Simulation summary

* orthorhombic Na2CuBr4 (space group Cmmm): DFT (PBEsol) cell volume 383.1 Å³, number of formula units Z 2
* rhombohedral Ti11HgB24 (space group R-3m): DFT (r2SCAN) conventional cell volume (hexagonal axes, 108 atoms) 947.2 Å³
* trigonal CsLiCdF6 (space group P312): r2SCAN+D3(BJ)-ATM unit cell volume 161.4 Å³, number of atoms in the cell 9
* tetragonal FeCo5Ga2 (space group P4/mmm): DFT (r2SCAN) unit cell volume (Z = 1) 92.00 Å³
* cubic Ti4Fe3RuRh3Sn4 (space group P-43m): DFT (r2SCAN) volume of the conventional unit cell 238.4 Å³, number of atoms in the cell 15
* orthorhombic CsBaCl3 (space group Imma): DFT (PBE) volume of the conventional unit cell 828.0 Å³, number of atoms in the cell 20, volume per atom 41.40 Å³
* tetragonal La16CuSi11 (space group P-4): DFT (r2SCAN) cell volume (28 atoms) 810.0 Å³
* tetragonal Pt8Ge (space group I4/mmm): PET-OMat-S (machine-learned potential) volume of the conventional unit cell (Z = 2) 280.1 Å³